Simulation summary

We ran r2SCAN on Ca2Ni12Si7 (P-6, hexagonal) and found that its unit cell volume (Z = 1) is 265.0 Å³. We ran vdW-DF2 on NaLiSn2Cl6 (R3) and found that its unit cell volume (hexagonal axes, 30 atoms) is 835.6 Å³. We ran PET-OMat-S (machine-learned potential) on Zr2GaC (P63/mmc) and found that its volume of the conventional unit cell is 136.8 Å³ and its number of atoms in the cell is 8. When IrPt2Sn (P4/mmm, tetragonal) is calculated with HSE06, the volume of the unit cell (Z = 1) is 63.14 Å³. When RuSi (P63/mmc, hexagonal) is calculated with PBEsol, the volume of the unit cell is 56.05 Å³ and the number of formula units Z is 2. When SrAl2O(BO3)2 (P-6) is calculated with r2SCAN, the unit cell volume is 167.4 Å³ and the number of atoms in the cell is 12. When Ba2Pd4Si3 (Cmce, orthorhombic) is calculated with r2SCAN, the volume of the conventional unit cell is 725.4 Å³, the number of atoms in the cell is 36 and the volume per atom is 20.15 Å³. We ran r2SCAN on Ni4Al2Si5Ge (P1) and found that its volume of the unit cell is 157.6 Å³, its number of formula units Z is 1 and its volume per atom is 13.13 Å³.